First-principles data

When ordered CuGa₀.₅Al₀.₅Se₂ in I4̄, No. 82 is calculated with r2SCAN, the largest electro-optic tensor element rij is 2.58 pm/V, the largest EO figure of merit n³r is 59.7 pm/V and the maximum n³r/ε with ε along the applied field is 5.84 pm/V. We ran r²SCAN with HSE06 band edges on Al on Ga's site in GaAlN2 in Pmc21 (in the growth that favours it most) and found that its formation energy E_f of the defect with charge 0 for a Fermi level at the top of the valence band is -0.06 eV.